Simulation summary

We ran HSE06 hybrid DFT on a random mixed crystal of PbTe0.886Se0.114 (Fm-3m) and found that its calculated band gap is 1.07 eV.

When CaCrSi4O10 (P4/ncc) is calculated with HSE06 hybrid DFT, the calculated band gap is 4.45 eV.

When Sr4PbTe5 (R-3m) is calculated with HSE06 hybrid DFT, the calculated band gap is 2.35 eV.

When BaAsF (Cmcm) (-1% (001) biaxial strain) is calculated with HSE06 hybrid DFT, the calculated band gap is 0.00 eV.

When Be2Zn3CdTe6 (P1) is calculated with r2SCAN meta-GGA, the calculated band gap is 2.22 eV.

We ran HSE06 hybrid DFT on Ba4La3F17 (P1) and found that its calculated band gap is 8.28 eV.

When Mg2LaCuP3 (P63/mmc) is calculated with HSE06 hybrid DFT, the calculated band gap is 0.00 eV.

We ran HSE06+D3 on Cd5SeS4 (Cmc21) and found that its calculated band gap is 2.03 eV.

We ran r2SCAN meta-GGA on Rb2SiH4 (P21/m) and found that its calculated band gap is 3.18 eV.

We ran DD-r2SCANH on SiGe (P21) (ε_[100] = -3%, uniaxial) and found that its calculated band gap is 1.15 eV. When Si0.5Ge0.5 (alloy, amorphous) is measured, the optical gap is 1.43 eV (film, hydrogenated a-Si,Ge:H, about 50 at.% Ge, magnetron sputtered, Tauc plot).

When Cd2Zn5S4Se3 (R3m) is calculated with B3LYP, the calculated band gap is 1.98 eV.

We ran HSE06 hybrid DFT on Ti2GeO6 (Pnnm) and found that its calculated band gap is 3.27 eV.